Calculated properties

According to r²SCAN, RhPdGa (space group Pnma) has a unit cell volume of 169.6 Å³, a number of atoms in the cell of 12 and a volume per atom of 14.13 Å³.